- TlSbP2Se6 (P21), interstitial H, in the growth that favours it most: r2SCAN+rVV10 with HSE06 band edges (remark: further charges may be stable) midgap formation energy 1.31 eV
- MgSrGe (Pnma), Ge-site N (NGe), at the chemical potential limit most favorable to the defect: r2SCAN with HSE06 band edges midgap formation energy 1.79 eV